Computed values

r2SCAN+U+rVV10 predicts that FeAgBrCl3 in P1, triclinic has a mean electron mass of 10.00 electron masses.